Q: What does r²SCAN give for tetragonal NbAs (I41md) (+2% equibiaxial strain in (110))?
A: The energy relative to the unstrained cell is 16.27 meV/atom and the mean in-plane stress, positive in tension is 7.038 GPa.

Q: What does r2SCAN+rVV10 give for Al2GeTe (I-42d)?
A: The least Grüneisen parameter of a zone-centre line above 50 cm⁻¹ is -1.55, the highest zone-centre line's Grüneisen parameter is 1.13, the highest Raman-active line's slope with pressure is 7.69 cm⁻¹ per GPa, the highest zone-centre line's slope with pressure is 7.69 cm⁻¹ per GPa, the highest vibration at Γ, without the longitudinal shift is 390 cm⁻¹ and the bulk modulus under hydrostatic pressure is 57 GPa.

Q: What does DFT-LDA give for trigonal Pb2SiGe3 (P3m1)?
A: The density of states within about 0.2 eV of the Fermi level is 0.142 states/eV per atom.

Q: What does r2SCAN+rVV10 give for InGa5As4 (R3m)?
A: The absorption of a small sphere in water (400 to 700 nm) is 7.5 μm²/μm³ and the absorption of a small sphere in water (700 to 1350 nm) is 5.9 μm²/μm³.